Calculated properties

Calculations on In3GaB2P6 in #156 with PET-OMat-S+D3(BJ) (machine-learned potential) yield a lowest ω_opt(Γ) (< 0 if imaginary) of 30.09 cm⁻¹. Calculations on the Li interstitial in Ba2Si in #62 (in the growth limit that most favours this defect) with r2SCAN with HSE06 band edges yield a formation energy in the +1 charge state with the Fermi level at the valence band maximum of 0.27 eV and a formation energy in the 0 charge state with the Fermi level at the valence band maximum of 0.58 eV. With r2SCAN, we obtain for Y2Co17C in #12 a mean Bader charge on yttrium atoms of 1.73 e, a mean Bader charge on cobalt atoms of -0.13 e and a mean Bader charge on carbon atoms of -1.28 e. With r2SCAN+rVV10, we obtain for Ba6Au2HI3 in C2/m a calculated band gap in the presence of spin-orbit coupling of 0.00 eV. With r2SCAN, we obtain for ScCoIn in #63 an EFG Vzz (Sc) of -0.73 ×10²¹ V/m², an EFG asymmetry (Sc) of 0.03, an unsigned quadrupole coupling constant (QCC) of Sc of 3.86 MHz, a highest pure quadrupole resonance frequency of scandium of 0.828 MHz, an EFG Vzz (Co) of 2.42 ×10²¹ V/m² and an EFG asymmetry (Co) of 0.09. With r2SCAN, we obtain for BaGa2Sn2 in #139 a modulus of rigidity of 19.9 GPa, a modulus of elasticity in tension of 52.5 GPa, a Poisson coefficient of 0.32, a volumetric mass density of 6.34 g/cm3, a bulk modulus (K) of 47.7 GPa and a universal elastic anisotropy index of 2.2. With r2SCAN, we obtain for NiPt3 in #187 a bulk modulus K of 241 GPa. Calculations on Y2Mn4Co3C3 in #15 with r2SCAN yield an EFG Vzz (Y) of 5.62 ×10²¹ V/m² and an EFG asymmetry (Y) of 0.51.